DFT results

| formula | space group | theory | plasma frequency [eV] | rms Fermi velocity [×10⁵ m/s] | resistivity times mean free path [×10⁻¹⁶ Ω m²] | lowest plasma frequency [eV] | highest plasma frequency [eV] | resistivity times mean free path along best axis [×10⁻¹⁶ Ω m²] |
|---|---|---|---|---|---|---|---|---|
| Mg3AuZn2 | P4/mmm | r²SCAN | 7.85 | 12.1 | 10.1 | 7.42 | 8.06 | 9.63 |